Calculated properties

Formula & Symmetry & Method & Result \\
\hline
Fe9Sn5 & P-6m2 & DFT-r2SCAN & unit-cell volume (14 atoms) 221.8 Å³; volume per atom 15.84 Å³ \\
Y₃Mg intermetallic & Pm3̄m & OFR2 & conventional cell volume (4 atoms) 118.1 Å³ \\
Li₂YPO & P4/mmm & DFT-r2SCAN & unit cell volume (5 atoms) 73.15 Å³ \\
Zr2In & I4/mmm & PET-OMAD-S (machine-learned potential) & cell volume V 131.1 Å³; number of atoms in the cell 6 \\
La₆Pt₂C (lanthanum platinum carbide) & P2₁/c & DFT-r2SCAN & unit cell volume (18 atoms) 523.1 Å³ \\
Nb₂Mo₂CN₂ & Imm2 & DFT-PBEsol & volume of the conventional unit cell (14 atoms) 158.8 Å³ \\
KPmIn2I6 & R3 & r2SCAN+rVV10 & unit cell volume (hexagonal axes) 1361 Å³; number of formula units Z 3 \\
wurtzite-stannite Cu₂ZnSnS₄ & - & DFT-r2SCAN & cell volume (Z = 2) 317.1 Å³; volume per atom 19.82 Å³ \\
AuAg₃In₂ intermetallic & Pm & DFT-PBEsol & unit cell volume (6 atoms) 109.9 Å³ \\
TiVSi₂ (titanium vanadium silicide) & Pmmm & PW91 & unit-cell volume 55.35 Å³; number of formula units Z 1 \\
HfZr₃Co₄Ni₄In₄ & P4̄3m & DFT-r2SCAN & unit-cell volume 248.9 Å³; number of atoms in the cell 16; volume per atom 15.55 Å³ \\
Pd2ZrIn & Fm-3m & DFT-PBEsol & cell volume V 278.7 Å³; number of formula units Z 4 \\
Ni₆SnSe₂ (nickel tin selenide) & I4mm & DFT-r2SCAN & unit cell volume 249.4 Å³; number of atoms in the cell 18 \\
BaCdPCl & R3m & DFT-PBEsol & unit cell volume (hexagonal axes) 347.8 Å³; number of formula units Z 3 \\
Pd2GaTe3 & P-3m1 & r2SCAN+rVV10 & volume of the conventional unit cell 282.8 Å³; number of atoms in the cell 12 \\
VN & R-3m & DFT-r2SCAN & volume of the unit cell (hexagonal axes, 42 atoms) 358.7 Å³; volume per atom 8.540 Å³ \\